RbGaO₂ (space group #61), nitrogen atom occupying an oxygen lattice site (N(O)) / r²SCAN, against HSE06's band edges / defect's donor level, below the conduction-band bottom 3.63 eV / defect's deepest level, from the nearer band edge 1.92 eV / defect's acceptor level, above the valence-band top 2.96 eV / defect's classical barrier to capture 1.23 eV
Sr6AsP3 (space group Cm) / DFT (PBEsol) (remark: doubtful) / mean electronic relative permittivity 8.348 / long-wavelength refractive index (mean over directions) 2.889
Sr₂CaAl₂Sb₄ (space group #12) / r²SCAN+rVV10 / states at the Fermi level per eV per atom of its element (Sr 4d) 0.014 / states at the Fermi level per eV per atom of its element (Ca 3d) 0.005 / states at the Fermi level per eV per atom of its element (Al 3p) 0.013 / states at the Fermi level per eV per atom of its element (Sb 5s) 0.002 / states at the Fermi level per eV per atom of its element (Sb 5p) 0.029
ZrTe (space group #129), -2.4% biaxial strain in the (001) plane / optB88-vdW / lowest optical phonon at the zone centre (negative if imaginary) 73.05 cm⁻¹
ZrNbZn₄ (space group #216) / r2SCAN meta-GGA / log moment slope with log volume 1.18 / hydrostatic bulk modulus 131 GPa
HfNiPtIn (space group F-43m) / r2SCAN meta-GGA / unscreened plasma energy of free electrons 4.78 eV / lowest plasmon 13.96 eV / sunlight absorbed by an opaque piece 45 % / daylight through a 10 nm film 37 % / mean interband ε2 from 800 to 2500 nm 31
K3NaAg2Sb2 (space group Pm) / r²SCAN + spin-orbit coupling / valence spin splitting 0.00 meV / conduction spin splitting 0.00 meV / conduction spin splitting coefficient α 0.17 eV Å
NaSm₃GeS₇ (space group #173) / r2SCAN meta-GGA / nearest neighbours (Ge–S) 2.19 Å / nearest neighbours (Na–S) 2.72 Å / nearest neighbours (Sm–S) 2.84 Å
YPdIn (space group #189) / r2SCAN meta-GGA / volume 21.8 Å³/atom
YZrNi₂ (space group #11) / r2SCAN meta-GGA / resistivity times mean free path along worst axis 21.7 ×10⁻¹⁶ Ω m²
cubic LaP(100)/cubic RbMnF₃(100) heterojunction / r²SCAN+rVV10 with HSE06 band edges / valence offset (film less substrate) 3.10 eV / conduction offset (film less substrate) -2.31 eV
KReO₂F₄ (space group #113) / r²SCAN+rVV10 shifted to the HSE06 gap / refractive index at 589 nm (across c) 1.66 / refractive index at 589 nm (along c) 1.65